First-principles data

ordered In0.25Ga0.75N [P3m1], native N interstitial (N_i) by r²SCAN with HSE06 band edges => E_ZPL (hole capture, initial charge 0) 1.42 eV, classical NMP hole-capture barrier (initial charge state 0) 0.03 eV
BaAl(BO3)F2 [P-62c], substitutional Be impurity at the B site (BeB) by r²SCAN with HSE06 band edges (remark: further charges may be stable) => ZPL of the conduction-band-to-defect transition (initial charge state 0) 6.70 eV
Ag2GaAlSe4 [I-4], substitutional Ni impurity at the Ga site (NiGa) by r²SCAN+rVV10 with HSE06 band edges => ZPL of the conduction-band-to-defect transition (initial charge state 0) 1.06 eV, structural relaxation energy after a defect of charge 0 captures an electron 0.19 eV, mean phonon energy ħω for electron capture at q = 0 26 meV, lower bound on the Huang–Rhys factor S for electron capture in charge state 0 7.4, configuration-coordinate crossing-point barrier for electron capture by the 0 charge state 1.00 eV, luminescence peak if a centre of charge 0 captures an electron radiatively 0.87 eV
Li5AlO4 [Pbca], Al on the Li site (AlLi), Wyckoff 8c, x = 0.1, y = 0.14, z = 0.13 by r²SCAN with HSE06 band edges (remark: further charges may be stable) => E_ZPL (hole capture, initial charge +1) 5.01 eV, reorganisation energy λ for hole capture by a centre of charge +1 1.89 eV, mean energy of the phonons coupled to hole capture by a centre of charge +1 72 meV, S (Huang–Rhys, lower bound) for h⁺ capture at q = +1 26.2, classical NMP hole-capture barrier (initial charge state +1) 1.29 eV, luminescence band maximum for radiative capture of a hole by the defect with charge +1 3.12 eV
BeZnSn2As4 [I-4], substitutional O impurity at the As site (OAs) by r²SCAN with HSE06 band edges (remark: further charges may be stable) => ZPL of the conduction-band-to-defect transition (initial charge state +1) 0.82 eV, structural relaxation energy after a defect of charge +1 captures an electron 0.43 eV, mean phonon energy ħω for electron capture at q = +1 20 meV, configuration-coordinate crossing-point barrier for electron capture by the +1 charge state 0.09 eV, luminescence peak if a centre of charge +1 captures an electron radiatively 0.39 eV, full width at half maximum of the emission band at 300 K for electron capture at charge +1 0.36 eV
Mg2B2O5 [P-1], Cl on O's site, site 2i at 0.27 0.72 0.51 by r²SCAN with HSE06 band edges => E_ZPL (hole capture, initial charge -1) 4.31 eV, reorganisation energy λ for hole capture by a centre of charge -1 2.41 eV, mean energy of the phonons coupled to hole capture by a centre of charge -1 90 meV, S (Huang–Rhys, lower bound) for h⁺ capture at q = -1 26.7, classical NMP hole-capture barrier (initial charge state -1) 0.38 eV, luminescence band maximum for radiative capture of a hole by the defect with charge -1 1.91 eV
ordered Sn0.25Ge0.75O2 [Immm], native O interstitial (O_i) by r²SCAN with HSE06 band edges => ZPL of the conduction-band-to-defect transition (initial charge state +1) 2.27 eV, structural relaxation energy after a defect of charge +1 captures an electron 1.03 eV, mean phonon energy ħω for electron capture at q = +1 70 meV, lower bound on the Huang–Rhys factor S for electron capture in charge state +1 14.6, configuration-coordinate crossing-point barrier for electron capture by the +1 charge state 0.38 eV, luminescence peak if a centre of charge +1 captures an electron radiatively 1.24 eV
akimotoite (MgSiO3) [R-3], substitutional N impurity at the O site (NO) by r²SCAN with HSE06 band edges => ZPL of the conduction-band-to-defect transition (initial charge state 0) 4.82 eV, structural relaxation energy after a defect of charge 0 captures an electron 1.37 eV, mean phonon energy ħω for electron capture at q = 0 85 meV, lower bound on the Huang–Rhys factor S for electron capture in charge state 0 16.1, luminescence peak if a centre of charge 0 captures an electron radiatively 3.45 eV
CsErZnSe3 [Cmcm], substitutional Mn impurity at the Zn site (MnZn) by r²SCAN+rVV10 with HSE06 band edges => E_ZPL (hole capture, initial charge -1) 2.78 eV, reorganisation energy λ for hole capture by a centre of charge -1 0.37 eV, mean energy of the phonons coupled to hole capture by a centre of charge -1 18 meV, luminescence band maximum for radiative capture of a hole by the defect with charge -1 2.40 eV
BaMgTe2 [Pnma], N on Te's site, site 4c at 0.13 0.25 0.75 by r²SCAN+rVV10 with HSE06 band edges => ZPL of the conduction-band-to-defect transition (initial charge state 0) 1.53 eV, structural relaxation energy after a defect of charge 0 captures an electron 0.54 eV, mean phonon energy ħω for electron capture at q = 0 25 meV, lower bound on the Huang–Rhys factor S for electron capture in charge state 0 22.0, configuration-coordinate crossing-point barrier for electron capture by the 0 charge state 0.45 eV, luminescence peak if a centre of charge 0 captures an electron radiatively 0.99 eV
SrTiSiO5 [C2/c], substitutional Nb impurity at the Ti site (NbTi) by r²SCAN with HSE06 band edges (remark: further charges may be stable) => E_ZPL (hole capture, initial charge 0) 3.59 eV, reorganisation energy λ for hole capture by a centre of charge 0 0.92 eV, mean energy of the phonons coupled to hole capture by a centre of charge 0 93 meV, S (Huang–Rhys, lower bound) for h⁺ capture at q = 0 10.0, luminescence band maximum for radiative capture of a hole by the defect with charge 0 2.67 eV
BaHfSi3O9 [P-6c2], Si on the Hf site (SiHf) by r²SCAN with HSE06 band edges => ZPL of the conduction-band-to-defect transition (initial charge state +1) 5.35 eV, structural relaxation energy after a defect of charge +1 captures an electron 1.41 eV, mean phonon energy ħω for electron capture at q = +1 83 meV, lower bound on the Huang–Rhys factor S for electron capture in charge state +1 17.0, configuration-coordinate crossing-point barrier for electron capture by the +1 charge state 2.75 eV, luminescence peak if a centre of charge +1 captures an electron radiatively 3.94 eV